First-principles data

[DFT (r2SCAN)] Sm2Au2Cd [P4/mbm]: unit cell volume (10 atoms) = 244.2 Å³
[DFT (r2SCAN)] AlGaAu2Cs [P4/nmm, #129]: unit cell volume (10 atoms) = 301.2 Å³, volume per atom = 30.12 Å³
[PET-OMat-S (machine-learned potential)] Al5GaP5Sb [P3m1, #156]: unit cell volume = 266.3 Å³, number of atoms in the cell = 12
[r2SCAN+rVV10] Sr3InN [Pm-3m]: unit cell volume (Z = 1) = 145.2 Å³
[DFT (r2SCAN)] AlGa4Sb5 [Imm2, #44]: unit cell volume = 580.0 Å³, number of formula units Z = 2, volume per atom = 29.00 Å³
[HISS] ZnMgCo4Hf2 [Amm2, #38]: unit cell volume = 217.1 Å³, number of formula units Z = 2
[rev-vdW-DF2] MoWS4 [P-6m2, #187]: unit cell volume (6 atoms) = 107.5 Å³
[r2SCAN+U] Fe3MnO5 [Cmcm, #63]: unit cell volume (36 atoms) = 368.6 Å³
[DFT (r2SCAN)] lead sesquioxide [Pcca, #54]: unit cell volume (Z = 4) = 325.2 Å³
[r2SCAN+SOC] Zr2CN [Pnnm]: unit cell volume (8 atoms) = 100.6 Å³
[DFT-PBEsol] FeSi-type manganese monosilicide: unit cell volume (8 atoms) = 89.36 Å³, volume per atom = 11.17 Å³
[DFT-PBEsol] Ga8B4AsPSb10 [Cm]: unit cell volume = 1131 Å³, number of formula units Z = 2, volume per atom = 23.57 Å³
[hybrid DFT (HSE06)] Ge2SnTe4 [C2/m, #12]: unit cell volume (14 atoms) = 420.9 Å³
[DFT (r2SCAN)] niobium diarsenide [C2/m, #12]: unit cell volume (Z = 4) = 218.3 Å³
[hybrid DFT (HSE06)] Li2HSbS4 [P1]: unit cell volume = 173.5 Å³, number of atoms in the cell = 8
[DFT-PBE] PdPtTi2Si4 [Pm, #6]: unit cell volume = 119.7 Å³, number of formula units Z = 1
[DFT-PBE] AgCuPdSn [Pm]: unit cell volume (8 atoms) = 137.2 Å³, volume per atom = 17.15 Å³
[r2SCAN+U] A-site-ordered perovskite Al4Mn3YO12: unit cell volume (40 atoms) = 369.2 Å³
[DFT (r2SCAN)] LaPd3P [Aea2]: unit cell volume (Z = 8) = 750.0 Å³, volume per atom = 18.75 Å³
[DFT-PBE] Nb3HfO8 [C222, #21]: unit cell volume (24 atoms) = 325.3 Å³
[DFT-PBEsol] ZnCdO2 [P3m1, #156]: unit cell volume = 111.6 Å³, number of formula units Z = 2
[MS1] GaIrLaCa [Amm2, #38]: unit cell volume (8 atoms) = 199.1 Å³
[DFT (r2SCAN)] W4Zr5 [I4/mmm, #139]: unit cell volume (Z = 2) = 351.1 Å³
[PET-OMAD-S (machine-learned potential)] monoclinic tungsten(VI) oxide [P2_1/c, #14] (remark: doubtful): unit cell volume (32 atoms) = 438.2 Å³